Calculated properties

compound  symmetry  case  experiment  theory  remark  result
Ti2FeCo2  Immm  uniaxial [001] strain of +2%, laterally clamped  -  PBEsol+DMFT  -  γel 38.975 mJ/(mol K²)
La2Pd3Ag  Pnma  -  -  r2SCAN  -  energy above the convex hull 32 meV per atom; cohesive energy 4.55 eV atom⁻¹; Fermi-level density of states 0.54 per eV per atom; bare Sommerfeld coefficient 7.62 mJ/(mol K²); mass density 8.85 g cm⁻³
HfAlNbN3  P-3m1  P-3m1 order with 33% unlike pairs  -  PBEsol+DMFT  -  γel 4.296 mJ/(mol K²)
Ta4Nb3Zn  P4/mmm  -  -  r2SCAN  -  energy above the convex hull 54 meV per atom; cohesive energy 6.57 eV atom⁻¹; Fermi-level density of states 1.12 per eV per atom; bare Sommerfeld coefficient 21.20 mJ/(mol K²); mass density 12.68 g cm⁻³; formation energy per atom including spin-orbit coupling 0.000 eV atom⁻¹
amorphous Cu70Zr18Si12  -  -  -  r2SCAN  a learned potential made the glass  DOS(EF) 0.45 per eV per atom; band-structure Sommerfeld coefficient γ_band 1.3 ×10⁻⁴ k_B/K per atom
BaMnN3  Cmcm  -  -  PBEsol+DMFT  -  γel 4.625 mJ/(mol K²)
SrVSi2O6  C2/c  -  -  r2SCAN+U  -  vibrational contribution to the entropy at 50 K 8 J/(mol K); vibrational contribution to the entropy at 100 K 35 J/(mol K); vibrational contribution to the entropy at 200 K 101 J/(mol K); vibrational contribution to the entropy at 298 K 161 J/(mol K); vibrational contribution to the entropy at 600 K 298 J/(mol K); vibrational contribution to the entropy at 1000 K 416 J/(mol K)
BaIr4Ge6  Fmm2  -  -  r2SCAN  -  energy above the convex hull 58 meV per atom; cohesive energy 5.30 eV atom⁻¹; Fermi-level density of states 0.15 per eV per atom; bare Sommerfeld coefficient 3.8 mJ/(mol K²); mass density 10.86 g cm⁻³; formation energy per atom including spin-orbit coupling -0.396 eV atom⁻¹
La2ZrCo9  R-3m  -  -  r2SCAN  -  energy above the convex hull 139 meV per atom; cohesive energy 4.64 eV atom⁻¹; Fermi-level density of states 0.95 per eV per atom; bare Sommerfeld coefficient 27.0 mJ/(mol K²); mass density 8.38 g cm⁻³
Ca2RhCu3  R-3m  -  -  r2SCAN  -  energy above the convex hull 0.0 meV per atom; cohesive energy 3.81 eV atom⁻¹; Fermi-level density of states 0.32 per eV per atom; bare Sommerfeld coefficient 4.44 mJ/(mol K²); mass density 6.15 g cm⁻³
Zn2Ga2Al3  C2/m  -  -  r2SCAN  -  energy above the convex hull 69 meV per atom; cohesive energy 2.70 eV atom⁻¹; Fermi-level density of states 0.34 per eV per atom; bare Sommerfeld coefficient 5.60 mJ/(mol K²); mass density 5.24 g cm⁻³
LaPdAl3  Pnma  -  -  r2SCAN  -  energy above the convex hull 47 meV per atom; cohesive energy 4.46 eV atom⁻¹; Fermi-level density of states 0.37 per eV per atom; bare Sommerfeld coefficient 4.40 mJ/(mol K²); mass density 5.37 g cm⁻³
zircon-type yttrium orthoarsenate (YAsO4)  -  -  heat capacity = 120.75 J/(mol K) (single crystal, 298.15 K)  r2SCAN, quasi-harmonic to first order, at constant pressure, with the electrons' part, if any  -  constant-pressure heat capacity Cp at 300 K computed with the r2SCAN functional 110.4 J/(mol K)
chalcopyrite zinc tin diarsenide (ZnSnAs2)  -  temperature: 300  standard entropy = 163.7 J/(mol K)  self-consistent phonons (a learned potential corrected by r2SCAN, on DFT's structure as the potential relaxed it when warm)  -  vibrational free energy F_vib at T = 300 K (SCPH, r²SCAN-corrected ML potential) -30.3 meV per atom; lattice vibrational entropy at T = 300 K (SCPH, ML force field corrected to r2SCAN) 144.4 J/(mol K); onset temperature of phonon stability (SCPH, ML potential corrected to r²SCAN) 0.0 K; anharmonicity score at 300 K for classical nuclei from SCPH with an r²SCAN-corrected ML potential 0.19
Ni3Au3Ga2  Pmmm  -  -  PBEsol+DMFT  -  γel 10.696 mJ/(mol K²)
NdNiAl2  Cmcm  -2% [001] uniaxial strain  -  PBEsol+DMFT  -  γel 5.604 mJ/(mol K²)